Calculated properties

Task: estimate the BEEF-vdW result for monoclinic LuSbO4 (No. 15).
Answer: cell volume 300.1 Å³ and number of formula units Z 4

Q: What does SCAN give for tetragonal Sr2PtAu (No. 123)?
A: The cell volume (4 atoms) is 102.9 Å³ and the volume per atom is 25.73 Å³.

Task: estimate the PET-OMat-S (machine-learned potential) result for tetragonal Fe3Co2Mn (No. 123).
Answer: cell volume (Z = 1) 68.10 Å³

Q: What does TPSS give for monoclinic indium monoarsenide (No. 12)?
A: The cell volume (4 atoms) is 90.28 Å³.